formula  space group  theory  strength of the strongest infrared line [km/mol per formula unit]  strength per volume of all the infrared lines [km/mol per Å³]  share of the strongest infrared line in the strength of all [%]  highest vibration at Γ, without the longitudinal shift [cm⁻¹]
Cd6 Mn1 O8  Fm$\bar{3}$m  DFT-r2SCAN  2797  46.01  31  546